CuGaW₂O₆ (copper gallium tungsten oxide) in R3, +0.8% (0001) biaxial strain by HSE -> volume 10.6 Å³/atom
intermetallic Sc₆GaAl in P4/mmm by r²SCAN -> mean Bader basin volume (Sc) 15.8 Å³, mean Bader basin volume (Ga) 35.0 Å³, mean Bader basin volume (Al) 36.5 Å³
PdSbSe in P213 by PBEsol + spin-orbit coupling -> phonon-limited resistivity at 300 K 39.0 μΩ cm
La₄MgTi₃O₁₂ (lanthanum magnesium titanium oxide) in P1̄ by r2SCAN+U -> elastic constant (C24) 15.5 GPa, elastic constant (C25) 4.8 GPa, elastic constant (C26) -7.6 GPa, elastic constant (C34) -0.5 GPa, elastic constant (C35) -7.1 GPa, elastic constant (C36) 3.2 GPa
intermetallic Mg₅ZrZn₆ in Cmmm by r²SCAN -> states at the Fermi level per eV per atom of its element (Zr 4d) 1.24, states at the Fermi level per eV per atom of its element (Zn 3d) 0.007
K₃RuO₄F in I4/mcm by r2SCAN shifted to the HSE06 gap -> calculated onset above band gap 0.09 eV, onset of direct absorption at 10 per μm 2.82 eV, direct absorption at 589 nm 0.00 per μm, efficiency of an ideal solar cell 0.5 μm thick by direct absorption 3.5 %
C₁₃H₈AgF₃N₄O₃S₂ in P1̄ by r2SCAN+rVV10 -> gap slope with pressure -58.1 meV/GPa, calculated gap slope with log volume 0.90 eV, calculated least direct gap slope with log volume 0.81 eV, hydrostatic bulk modulus 15.5 GPa
AlGa₂NO₇ in Cm by GGA-PBEsol -> lowest optical phonon at the zone centre (negative if imaginary) -118.9 cm⁻¹, mean electronic relative permittivity 3.441, long-wavelength refractive index (mean over directions) 1.855
Ca₂CoRh₂Ir₂B₄ in Fmmm by r²SCAN -> reflectance (450 nm) 45 %, reflectance (550 nm) 51 %, reflectance (633 nm) 53 %, reflectance (650 nm) 53 %
Zr2Pt2GaBi in I-42d, interstitial H by r2SCAN with HSE06 band edges -> transition level above valence band (+1/-1) 0.91 eV, transition level below conduction band (+1/-1) 0.33 eV
CaMgSe2 in P4/mmm by r2SCAN+rVV10 -> net magnetic moment 0.00 μB/atom
Ni6ZnP3 in Cmc21 by r²SCAN -> electrons per atom (filled shells, Ni 3d) 8.9, band centre from the Fermi level (filled shells, Ni 3d) -2.48 eV, electrons per atom (filled shells, Zn 3d) 10, band centre from the Fermi level (filled shells, Zn 3d) -7.49 eV, electrons per atom (filled shells, P 3p) 3.9, band centre from the Fermi level (filled shells, P 3p) -5.61 eV
Ca2Au2Al in C2/m by r²SCAN -> plasma frequency 3.67 eV, rms Fermi velocity 4.36 ×10⁵ m/s, resistivity times mean free path 17.6 ×10⁻¹⁶ Ω m², lowest plasma frequency 2.76 eV, highest plasma frequency 4.09 eV, resistivity times mean free path along best axis 14.4 ×10⁻¹⁶ Ω m²
intermetallic LaPdAg₂In₄ in R3̄m by r²SCAN -> resistivity times mean free path along worst axis 26.6 ×10⁻¹⁶ Ω m²
InAlN₂ (indium aluminum nitride) in P3m1, -1% (112̄0) biaxial strain by r²SCAN -> lattice constant a 3.291 Å, lattice constant c 5.402 Å, density 5.517 g/cm³, mean distance to the nearest neighbour 1.940 Å, shortest distance from In to its first shell of neighbours 2.089 Å, longest distance from In to its first shell of neighbours 2.170 Å
MnFe₆In₃GaTiO₁₈ in P312 by r2SCAN+U -> largest atomic moment 4.33 μB, magnetisation 0.17 T, lead of parallel spins over the best other order -196 meV per magnetic atom